Computed values

At the r²SCAN level, YMn2H [C2] shows a ρ_calc of 5.37 g/cc and a cohesive energy of 3.44 eV per atom.
At the r2SCAN+rVV10 with HSE06 band edges level, hexagonal AuSn(10-11)/tetragonal copper aluminum diselenide (110) (remark: this method failed a lab check: a barrier's change between two metals on one substrate) shows an electron Schottky barrier of 1.29 eV and a hole Schottky barrier of 1.02 eV.
According to PBEsol, a neutral Ca vacancy in Ca2Au4AgGa3 [P-4m2] (30-atom cell, from the pure elements) has a defect formation energy of 3.22 eV.
According to r2SCAN+rVV10, Hg3(BO3)2 [R-3c, No. 167] has a (Vxx − Vyy)/Vzz at the B site of 0.00, a main component Vzz of the EFG tensor at O of 8.62 ×10²¹ V/m² and a (Vxx − Vyy)/Vzz at the O site of 0.51.
According to r²SCAN, MgV3Ru4 [P4/mmm, No. 123] has a mean interband ε″ (800–2500 nm) of 39.
At the r²SCAN level, LaCu2AlSe4 [P3121, No. 152] shows a G-modulus of 25 GPa and a Young's modulus of 67 GPa.
According to r²SCAN, ThRu2Si2 [I4/mmm] has an average Bader volume per Th atom of 20.8 Å^3, an average Bader volume per Ru atom of 18.7 Å^3 and an average Bader volume per Si atom of 14.1 Å^3.
According to PBEsol, ordered Mg0.5Cd0.25Zn0.25O [P-4m2, No. 115] (+1% uniaxial strain along [001], other dimensions held) has a calculated band gap Eg of 1.29 eV.
At the r²SCAN level, Ba2RhPdIn4 [Amm2, No. 38] shows a PDOS(EF) of barium 5d orbitals per eV per atom of Ba of 0.37, a PDOS(EF) of rhodium 4d orbitals per eV per atom of Rh of 0.52, a PDOS(EF) of palladium 4d orbitals per eV per atom of Pd of 0.14, a PDOS(EF) of indium 5s orbitals per eV per atom of In of 0.059 and a PDOS(EF) of indium 5p orbitals per eV per atom of In of 0.42.
According to HSE06, BaCaSn [Pnma, No. 62] has a calculated direct gap Eg^dir of 0.66 eV.
According to HSE06+SOC, holes in CuIn2AsTe2 [I-4m2, No. 119] has a Seebeck coefficient (1e+18 cm⁻³ doping, 600 K) of 481 uV/K, a Seebeck coefficient (1e+19 cm⁻³ doping, 600 K) of 329 uV/K, a Seebeck coefficient (1e+20 cm⁻³ doping, 600 K) of 160 uV/K and a Seebeck coefficient (1e+21 cm⁻³ doping, 600 K) of 56 uV/K.
At the r2SCAN0 level, ordered SrSe0.8Te0.2 [Immm, No. 71] (+2.4% uniaxial strain along [001]) shows a calculated direct gap Eg,dir of 3.795 eV.